Sr3Zn2Ge2 in C2/m, no. 12 by r2SCAN => maximum ρλ over the transport axes 62.6 ×10⁻¹⁶ Ω m²
amorphous In0.55Ga0.45O1.5 by r²SCAN+rVV10 (remark: a learned potential made the glass) => mass density (ρ) 6.32 g/cm^3
MnAl2 in Cmmm by r2SCAN => absorption cross section per unit volume of a small sphere in water from 400 to 700 nm 12 μm²/μm³, absorption cross section per unit volume of a small sphere in water from 700 to 1350 nm 3.5 μm²/μm³
Sn4As3Se in Cmmm by r²SCAN+rVV10 => unscreened plasma energy of the conduction electrons 6.72 eV, minimum unscreened ħω_p over polarizations 6.62 eV, first (lowest) plasmon energy 15.99 eV, solar absorptance of an opaque sample 29 %, T_lum (film thickness 10 nm) 10 %, hyperbolic bandwidth 0.00 eV
diamond-cubic germanium in Fd-3m, no. 227 by GW (G0W0 from r²SCAN) => computed band-gap energy 0.77 eV
Ti3Cu4Al2 in P-3m1, no. 164 by r2SCAN => bulk modulus 140 GPa
GaAl3P3As in Pm, no. 6, Vac_As⁰, vs. pure elements, 32 atoms/cell by r2SCAN => formation energy E_f 4.06 eV
Ba2Fe6O11 in Pnnm, no. 58 by r²SCAN+U => second-order elastic constant C44 22.8 GPa, second-order elastic constant C55 46.0 GPa, second-order elastic constant C66 45.2 GPa
K3NaVCl6 in R-3c, no. 167 by r²SCAN+U+rVV10 => number of electrons in occupied 3p states per K atom 6.0, potassium 3p band centre (filled states only, valence band top at zero) -13.29 eV, number of electrons in occupied 3d states per V atom 3.6, vanadium 3d band centre (filled states only, valence band top at zero) -0.85 eV, number of electrons in occupied 3p states per Cl atom 5.7, chlorine 3p band centre (filled states only, valence band top at zero) -3.30 eV
Ca2Ni16Ga in R3m, no. 160 by r2SCAN => computed band-gap energy 0.00 eV
Sc2PbTiO6 in R3, no. 146 by MACE-MPA-0 (machine-learned potential) => volume per atom 12.8 Å3/atom
Cs3In2Br9 in P63/mmc, no. 194 by r²SCAN+rVV10 => highest phonon frequency ω_max 224 1/cm, highest LO phonon frequency at Γ 223 1/cm, average phonon frequency 90 1/cm, first-moment Debye temperature 173 K, largest gap in the phonon spectrum 33 1/cm, zero-point vibrational energy (ZPVE) 16.7 meV atom⁻¹